DFT results

TaMo5 (C2/m) was studied in r²SCAN (remark: metallic, and in good metals electrons carry most of the heat), where its κe (Wiedemann–Franz, 300 K) equals 140 W/m·K, its K/G equals 2.20, its longitudinal sound velocity vL equals 6.07 km s⁻¹, its transverse speed of sound equals 3.23 km s⁻¹, its average speed of sound equals 3.61 km s⁻¹, its Debye temperature θD equals 427 K and its lower limit of lattice thermal conductivity equals 1.1 W/m·K.

Ti2NiAu (P4mm) was studied in r²SCAN (remark: metallic, and in good metals electrons carry most of the heat), where its κe (Wiedemann–Franz, 300 K) equals 30 W/m·K, its K/G equals 2.46, its longitudinal sound velocity vL equals 5.01 km s⁻¹, its transverse speed of sound equals 2.57 km s⁻¹, its average speed of sound equals 2.88 km s⁻¹, its Debye temperature θD equals 347 K and its lower limit of lattice thermal conductivity equals 0.92 W/m·K.

Within r²SCAN, SrNi2B2N (I4/mmm) (remark: metallic, and in good metals electrons carry most of the heat) is found to have a κe (Wiedemann–Franz, 300 K) of 17 W/m·K, a K/G of 2.08, a longitudinal sound velocity vL of 6.58 km s⁻¹, a transverse speed of sound of 3.56 km s⁻¹, an average speed of sound of 3.97 km s⁻¹, a Debye temperature θD of 529 K and a lower limit of lattice thermal conductivity of 1.5 W/m·K.

ScZrAl4 (F-43m) was studied in r²SCAN (remark: metallic, and in good metals electrons carry most of the heat), where its κe (Wiedemann–Franz, 300 K) equals 44 W/m·K, its K/G equals 1.14, its longitudinal sound velocity vL equals 7.87 km s⁻¹, its transverse speed of sound equals 5.00 km s⁻¹, its average speed of sound equals 5.50 km s⁻¹, its Debye temperature θD equals 628 K and its lower limit of lattice thermal conductivity equals 1.5 W/m·K.

Within r²SCAN, Nb3Mo5 (Im-3m) (remark: metallic, and in good metals electrons carry most of the heat) is found to have a κe (Wiedemann–Franz, 300 K) of 160 W/m·K, a K/G of 2.46, a longitudinal sound velocity vL of 6.18 km s⁻¹, a transverse speed of sound of 3.17 km s⁻¹, an average speed of sound of 3.56 km s⁻¹, a Debye temperature θD of 417 K and a lower limit of lattice thermal conductivity of 1.1 W/m·K.

Within r²SCAN, Sc3O (P6_322) (remark: metallic, and in good metals electrons carry most of the heat) is found to have a κe (Wiedemann–Franz, 300 K) of 6.9 W/m·K, a K/G of 1.78, a longitudinal sound velocity vL of 6.72 km s⁻¹, a transverse speed of sound of 3.80 km s⁻¹, an average speed of sound of 4.23 km s⁻¹, a Debye temperature θD of 483 K and a lower limit of lattice thermal conductivity of 1.2 W/m·K.

Within r²SCAN, EuNi2Si2 (I4/mmm) (remark: metallic, and in good metals electrons carry most of the heat) is found to have a PBEsol Wiedemann-Franz electronic thermal conductivity κel at 300 K of 33 W/m·K, a K/G of 1.77, a longitudinal sound velocity vL of 5.35 km s⁻¹, a transverse speed of sound of 3.04 km s⁻¹, an average speed of sound of 3.38 km s⁻¹, a Debye temperature θD of 403 K and a lower limit of lattice thermal conductivity of 1.0 W/m·K.

zirconium monogermanide (Cmcm) was studied in r²SCAN (remark: metallic, and in good metals electrons carry most of the heat), where its κe (Wiedemann–Franz, 300 K) equals 28 W/m·K, its K/G equals 1.83, its longitudinal sound velocity vL equals 5.59 km s⁻¹, its transverse speed of sound equals 3.14 km s⁻¹, its average speed of sound equals 3.50 km s⁻¹, its Debye temperature θD equals 392 K and its lower limit of lattice thermal conductivity equals 0.94 W/m·K.